Within r2SCAN meta-GGA, SnGe7 [P-43m] is found to have a work of adhesion at the interface with Zn(0001) calculated with the r2SCAN functional of 1.03 J/m2. La3SbO7 [Cmcm] was studied in r2SCAN meta-GGA, where its electron–LO-phonon coupling constant αe equals 2.76, its e⁻ polaron binding energy equals 149 meV, its electron polaron effective mass equals 1.1 m₀, its Fröhlich α (holes) equals 5.09, its hole polaron stabilization energy equals 293 meV and its effective longitudinal optical phonon frequency equals 52 meV. LaSc2O4 [Fd-3m] was studied in r2SCAN meta-GGA, where its free-carrier plasma frequency equals 3.01 eV, its root mean square (RMS) electron velocity on the Fermi surface equals 3.42 ×10⁵ m/s and its ρ0λ product equals 18.8 ×10⁻¹⁶ Ω m². As measured, CsB3O5 (P212121) has an optical gap of 7.42 eV (absorption edge). Within DFT (PBEsol), CsB3O5 [P212121] is found to have a calculated band gap of 5.5 eV. Within r²SCAN shifted to the HSE06 gap, NaC2O3N2H3 [P21/m] is found to have a refractive index extrapolated to infinite wavelength of 1.85, an optical dielectric constant of 3.44, a refractive index at 589 nm of 2.00, a double refraction at long wavelengths of 0.879, a birefringence (λ = 589 nm) of 1.180 and a photon energy at which the direct absorption coefficient reaches 1 μm⁻¹ of 3.15 eV. Within r²SCAN+U, Eu2MgNpO6 [C2/m] is found to have a calculated total gap width in the non-metallic spin channel of 3.94 eV. TaV2Al [P4/mmm] was studied in r2SCAN meta-GGA, where its elastic constant C11 equals 285 GPa, its elastic constant C12 equals 39.3 GPa, its elastic constant C13 equals 110 GPa, its elastic constant C33 equals 222 GPa, its elastic constant C44 equals 128 GPa and its elastic constant C66 equals 68.6 GPa. α-NaFeO2-type KErSe2 was studied in r²SCAN+rVV10 (remark: 4f levels left out), where its energy above the hull (EAH) equals 0.0 meV atom⁻¹ and its density equals 5.43 g/cm³. Sr3AsN [Pm-3m] was studied in r²SCAN+rVV10, where its atomic volume equals 26 Å3/atom. Within r2SCAN meta-GGA, Ba8In8O19 [Cm] is found to have an effective mass of electrons of 0.55 m₀. Within r²SCAN+rVV10, Cs2NaBiCl6(3 3 1) [Fm-3m] (remark: perhaps lowered by a distortion) is found to have a surface energy of 0.3 J/m2. Experiment gives Be2SiO4 (R-3) a C33 of 391 GPa (phenacite, single crystal, 298 K) and a C44 of 91.4 GPa (phenacite, single crystal, 298 K). phenakite (Be2SiO4) was studied in AM05, where its elastic tensor component C33 equals 374 GPa, its elastic tensor component C44 equals 83.0 GPa and its elastic tensor component C66 equals 88.8 GPa.